Calculated properties

[DFT (r2SCAN)] Ca3Zn4Sn2 (C2/m): plasma frequency = 3.44 eV, rms Fermi velocity = 5.85 ×10⁵ m/s, resistivity times mean free path = 26.4 ×10⁻¹⁶ Ω m², lowest plasma frequency = 2.66 eV, highest plasma frequency = 4.01 eV, resistivity times mean free path along best axis = 19.9 ×10⁻¹⁶ Ω m²
[DFT (r2SCAN)] orthorhombic ZrNbAs (Pnma, No. 62): plasma frequency = 3.09 eV, rms Fermi velocity = 3.78 ×10⁵ m/s, resistivity times mean free path = 21.1 ×10⁻¹⁶ Ω m², lowest plasma frequency = 2.71 eV, highest plasma frequency = 3.28 eV, resistivity times mean free path along best axis = 18.4 ×10⁻¹⁶ Ω m²